With PBEsol+DMFT, we obtain for VSnS2Se2 in C2/m an electronic specific-heat coefficient γ of 23.010 mJ/(mol K²).
With PBEsol+DMFT, we obtain for Pd3TeSe5 in P3m1 an electronic specific-heat coefficient γ of 10.674 mJ/(mol K²).
Calculations on Li1 Se4 Ti1 V1 in Cm with PBEsol+DMFT yield an electronic specific-heat coefficient γ of 39.172 mJ/(mol K²).
Calculations on Fe4 Hf1 Ni1 in F-43m with PBEsol+DMFT yield an electronic specific-heat coefficient γ of 154.62 mJ/(mol K²).